r2SCAN gives orthorhombic MgTiZnGa (space group Pmmm) a unit-cell volume of 63.99 Å³ and a number of formula units Z of 1.

PBE+D3(BJ) predicts that monoclinic GaNbSe4 (space group P2/m) has a cell volume (Z = 1) of 132.7 Å³.

LDA gives otavite (CdCO3) (space group R-3c) a unit cell volume (hexagonal axes, 30 atoms) of 334.1 Å³.

PBEsol predicts that hexagonal TaSiC2 (space group P63mc) has a unit-cell volume of 97.38 Å³ and a number of atoms in the cell of 8.

optB86b-vdW predicts that orthorhombic PbHg2ZnTe4 (space group Pmm2) has a conventional cell volume of 289.5 Å³ and a number of formula units Z of 1.

PET-OMat-S (machine-learned potential) gives La8W2Te4SeS (space group C2/m) a cell volume V of 1016 Å³ and a number of formula units Z of 2.

r2SCAN predicts that orthorhombic PtGeSe (space group Pca21) has a conventional cell volume (Z = 4) of 222.8 Å³ and a volume per atom of 18.57 Å³.

PET-OMat-S (machine-learned potential) predicts that orthorhombic TiRu3Al2 (space group Cmmm) has a volume of the unit cell (12 atoms) of 167.1 Å³.

PBE predicts that Ti9Co2P4 (space group P4/mbm) has a cell volume V (30 atoms) of 434.1 Å³ and a volume per atom of 14.47 Å³.

PBEsol predicts that orthorhombic HfMo2N2 (space group Immm) has a volume of the conventional unit cell (10 atoms) of 117.5 Å³ and a volume per atom of 11.75 Å³.

PET-OMat-S (machine-learned potential) predicts that MoP (space group P-6m2) has a unit-cell volume of 28.99 Å³ and a number of atoms in the cell of 2.

PET-MAD-S 1.6+D3(BJ) (machine-learned potential) predicts that orthorhombic MgCd3Se4 (space group Pmm2) has a volume of the conventional unit cell of 221.2 Å³ and a number of formula units Z of 1.